- BiLi3Nb2O9 (space group P-3m1): vdW-DF3-opt1 unit cell volume (15 atoms) 192.4 Å³
- β-AlNi: r2SCAN+rVV10 unit cell volume (Z = 1) 23.31 Å³, volume per atom 11.66 Å³
- BaNb3O6 (space group P-62m): r²SCAN conventional cell volume 151.6 Å³, number of atoms in the cell 10, volume per atom 15.16 Å³
- CuLa2O12Ti4 (space group Cmmm): HSE06 volume of the conventional unit cell (Z = 2) 442.3 Å³
- BaCaFeO6Sr (space group I-4): r²SCAN volume of the conventional unit cell (Z = 2) 280.3 Å³
- TaMoB2 (space group C2): LDA unit cell volume (Z = 2) 83.44 Å³
- NiTe2 (space group Pnnm): PET-OMat-S (machine-learned potential) cell volume 136.3 Å³, number of formula units Z 2
- AuC2Na (space group P4/mmm): PBEsol cell volume (4 atoms) 71.58 Å³
- SrMg2O3 (space group Immm): PBEsol unit cell volume (12 atoms) 146.0 Å³
- CuGa3Y2Zn4 (space group P-4m2): SevenNet-0 (machine-learned potential) cell volume 180.0 Å³, number of atoms in the cell 10
- Bi2SeTe2 (space group C2/m): r2SCAN+D4 unit cell volume (10 atoms) 332.7 Å³
- CuGaHg2SSe3 (space group Cm): r²SCAN unit-cell volume 393.1 Å³, number of atoms in the cell 16
- BiScSeTe2 (space group R3m): LDA conventional cell volume (hexagonal axes, 15 atoms) 420.1 Å³
- Ag15Ba16HPSb15 (space group Cm): HSEsol unit cell volume 2902 Å³, number of formula units Z 2, volume per atom 30.23 Å³
- Mn2CrCP (space group Cmcm): PBE cell volume V 211.0 Å³, number of atoms in the cell 20
- Cd6Se5SnTe2 (space group R3m): r²SCAN unit cell volume (hexagonal axes, Z = 3) 1329 Å³, volume per atom 31.64 Å³
- BaS2 (space group Cmmm): PET-MAD-S 1.6 (machine-learned potential) unit cell volume 180.0 Å³, number of formula units Z 2
- Ca2Mg3Zn (space group P6_3/mmc): r²SCAN volume of the conventional unit cell 308.2 Å³, number of formula units Z 2
- ordered Sc0.75Al0.25N (space group P2/m): optB88-vdW conventional cell volume 172.3 Å³, number of atoms in the cell 16, volume per atom 10.77 Å³
- zincblende CdS: PBEsol conventional cell volume (Z = 4) 198.5 Å³
- Tm (space group P6_3/mmc): PBE cell volume V 68.48 Å³, number of atoms in the cell 2, volume per atom 34.24 Å³
- AtBiRaSr (space group R3m): r2SCAN+rVV10 volume of the conventional unit cell (hexagonal axes, 12 atoms) 558.6 Å³
- CuHf6Te2 (space group P-62m): r²SCAN unit-cell volume (Z = 1) 185.8 Å³
- Be3CdSe3Te (space group R3m): PBEsol+U unit cell volume (hexagonal axes, Z = 3) 500.0 Å³